* Ga2Al2B3Sb7 (I-4m2): DFT (PBEsol) unit cell volume (Z = 2) 665.5 Å³, volume per atom 23.77 Å³
* cubic Rb2PbCl6 (Fm-3m): r2SCAN+rVV10 unit cell volume (Z = 4) 1040 Å³